First-principles data

We ran HSE on RhNi2Cs2Se4 (C2/m) and found that its cell volume (18 atoms) is 527.9 Å³. When L21 Rh2MnSb is calculated with optB86b-vdW, the conventional cell volume is 245.9 Å³ and the number of atoms in the cell is 16. We ran r²SCAN+D3(BJ) on AlSeF (C2/m) and found that its cell volume V (12 atoms) is 227.5 Å³. When Ga3Na3As4O12 (F-43c) is calculated with r²SCAN, the volume of the unit cell is 2994 Å³ and the number of atoms in the cell is 176.